- TaNF2 in P2_1/c, No. 14: PET-MAD, harmonic, at constant volume, on a structure that the potential relaxed and DFT didn't harmonic heat capacity at 298 K by a learned potential 76.4 J/(mol K)
- intermetallic LaCr3 in I4/mmm, No. 139: PET-OMat, harmonic, at constant volume, on a structure that the potential relaxed and DFT didn't harmonic heat capacity at 298 K by a learned potential 91.2 J/(mol K)
- SrSc2SiO6 in Pnma, No. 62: PET-MAD, harmonic, at constant volume, on a structure that the potential relaxed and DFT didn't harmonic heat capacity at 298 K by a learned potential 182 J/(mol K)
- lithium calcium copper telluride Li3CaCuTe3 in R3m, No. 160: a learned potential, harmonic, at constant volume, on a structure that the potential relaxed and DFT didn't harmonic heat capacity at 298 K by a learned potential 184.0 J/(mol K)
- NaCa2GdFe4Ti8O24 in Pmm2, No. 25: a learned potential, harmonic, at constant volume, without any electrons' part, on a structure that the potential relaxed and DFT didn't harmonic heat capacity at 298 K by a learned potential 768 J/(mol K)
- Zn24Ga24PO24N23 in Cm: a learned potential, harmonic, at constant volume, without any electrons' part, on a structure that the potential relaxed and DFT didn't harmonic heat capacity at 298 K by a learned potential 1795 J/(mol K)
- Sc2SiO5 in C2/c: a learned potential, harmonic, at constant volume, without any electrons' part, on a structure that the potential relaxed and DFT didn't harmonic heat capacity at 298 K by a learned potential 134.4 J/(mol K)
- gallium niobium tungsten oxide GaNbWO6 in P2_1, No. 4: PET-MAD, harmonic, at constant volume, on a structure that the potential relaxed and DFT didn't harmonic heat capacity at 298 K by a learned potential 167.4 J/(mol K)